| Compound | Space group | Case | Method | Result |
|---|---|---|---|---|
| sodium triniobate (NaNb₃O₈) | Ibam, No. 72 | - | r2SCAN | static dielectric constant ε_0 44 |
| CuPd₅Sc₄ | P4/mmm, No. 123 | - | r2SCAN | bulk modulus B_0 127 GPa |
| RbGaH3 | Imm2 | - | r2SCAN | magnitude of C_Q(Ga) 18.5 MHz; highest Ga NQR frequency 9.26 MHz |
| CoMnAs₂ | P3̄m1, No. 164 | - | r2SCAN | interband contribution to ε_2 at 0.5 eV 33; interband contribution to ε_2 at 0.75 eV 32; interband contribution to ε_2 at 1 eV 28; interband contribution to ε_2 at 1.25 eV 25; interband contribution to ε_2 at 1.5 eV 20; interband contribution to ε_2 at 2 eV 20 |
| AuK₂P | Cmcm, No. 63 | Au on the K site (AuK), defect formation energy minimized over growth conditions | r²SCAN+rVV10 with HSE06 band edges | formation energy (charge +1, Fermi level at VBM) 0.99 eV; formation energy (charge 0, Fermi level at VBM) 0.91 eV; formation energy (charge -1, Fermi level at VBM) 2.26 eV; formation energy (charge -2, Fermi level at VBM) 3.65 eV |
| Zr2Mn3Ru | P63/mmc | - | r2SCAN | worst-axis resistivity scaling figure of merit ρ_0 × λ 24.6 ×10⁻¹⁶ Ω m² |
| FeSi-type RuGe | - | In substituting for Ge (InGe) | DD-RSH-CAM | (−/0) thermodynamic transition level above the valence band edge 0.00 eV; (−/0) thermodynamic transition level below the conduction band edge 0.35 eV |
| Nb₂Cu₃O₈ | P1̄, No. 2 | temp. 600 K | r2SCAN | a-axis phonon thermal conductivity κ_ph 2.1 W/m-K; phonon thermal conductivity along b 1.7 W/m-K; κ_L,c 2.1 W/m-K |
| GaPd₃Sr₄ | Pmm2, No. 25 | - | r2SCAN | width of the hyperbolic region 0.00 eV; mean ε2 over 800–2500 nm (interband only, no Drude term) 25 |
| R-3m B6As(10-11) on F-43m CdS(110) | - | - | r²SCAN+rVV10 | work of separation W_sep 1.51 J/m^2; minimum interfacial distance 1.95 Å; interface dipole 1.02 eV |
| IrTi₂CaO₈ | Cmmm, No. 65 | - | r2SCAN | mean Bader atomic volume of calcium 10.6 Å^3; mean Bader atomic volume of titanium 7.2 Å^3; mean Bader atomic volume of iridium 10.5 Å^3; mean Bader atomic volume of oxygen 12.7 Å^3 |
| AuCo₂Y₃ | P4/mmm, No. 123 | - | r2SCAN | V/N 21 Å3/atom |